Computed values

hafnium tritelluride (C2/m) by rev-vdW-DF2 → unit cell volume (16 atoms) 484.0 Å³
FePt₃Ni₁₂ (P4/mmm) by EAM (force field) → unit-cell volume (16 atoms) 181.1 Å³
Hf₃Zr₂S₈Te₂ (Cm) by r2SCAN+D3(BJ) → cell volume V 744.4 Å³, number of formula units Z 2
CaCdSe2 (R-3m) by DFT-PBEsol → unit cell volume (hexagonal axes, 12 atoms) 286.4 Å³
Ba₄Pd₂Al₃ (C2/m) by DFT-r2SCAN → unit cell volume 566.1 Å³, number of atoms in the cell 18
RbSrCoH₆ (P6₃mc) by DFT-PBE → cell volume 223.9 Å³, number of formula units Z 2, volume per atom 12.44 Å³
TbCr2Si2 (I4/mmm) by DFT-PBE → unit cell volume (10 atoms) 164.3 Å³
Sc2AgCu (Cmcm) by AM05 → unit cell volume (Z = 4) 289.6 Å³
AuSn₂Bi (R3̄m) by DFT-PBEsol → conventional cell volume (hexagonal axes, Z = 3) 314.1 Å³, volume per atom 26.18 Å³
Ba2TmReO6 (Fm-3m) by DFT-r2SCAN → cell volume (Z = 4) 576.0 Å³, volume per atom 14.40 Å³
Ga₃AlPAs₃ (Amm2) by DFT-HSE06 → volume of the conventional unit cell 356.6 Å³, number of formula units Z 2
CsNaAsH (P3m1) by r2SCAN+rVV10 → cell volume 113.5 Å³, number of atoms in the cell 4, volume per atom 28.37 Å³
NbMoRhAl (P4mm) by PET-MAD-S 1.6 (machine-learned potential) → cell volume 61.90 Å³, number of atoms in the cell 4
ZnCd₃Se₄ (I4̄2m) by PBE+D3(BJ) → volume of the unit cell 375.0 Å³, number of formula units Z 2
Sc₄Ta₂C₃S₃ (C2/c) by DFT-r2SCAN → volume of the unit cell (48 atoms) 692.6 Å³
Rb₂HfBrI₅ (I4mm) by DFT-r2SCAN → conventional cell volume (Z = 2) 768.9 Å³
berthierite (FeSb2S4) (Pnma) by DFT-PBEsol → unit cell volume (28 atoms) 529.0 Å³, volume per atom 18.89 Å³
Sc₃Al₂N₅ (C2/m) by DFT-PBEsol → unit-cell volume 201.8 Å³, number of formula units Z 2, volume per atom 10.09 Å³
Y₂RhPd₃Ge₄ (P4̄m2) by DFT-r2SCAN → unit cell volume (10 atoms) 180.2 Å³, volume per atom 18.02 Å³
Pb₁₅BeZr₁₆O₄₈ (Imm2) by DFT-r2SCAN → cell volume 2307 Å³, number of formula units Z 2
HgIn₄P₄Te (R3m) by MACE-MPA-0 (machine-learned potential) → unit cell volume (hexagonal axes, 30 atoms) 851.0 Å³
Cu₃Co₂Ni (P3̄m1) by DFT-PBEsol → cell volume (Z = 1) 65.24 Å³
Ca₇La₂SmLuO₉ (Cmmm) by r2SCAN0 → conventional cell volume 1286 Å³, number of atoms in the cell 80
Ge₂C (Imm2) by GFN1-xTB (tight binding) → unit cell volume 192.6 Å³, number of formula units Z 4